Simulation summary

At the DFT-PBEsol level, PdPt2IrSi4 in No. 6 shows a cell volume V of 116.7 Å³ and a number of atoms in the cell of 8.
According to BEEF-vdW, Rh4S3OCl4 in No. 156 (remark: doubtful: it relaxed to a cell whose proportions differ from the given one's by over 8%) has a unit cell volume (Z = 1) of 241.8 Å³ and a volume per atom of 20.15 Å³.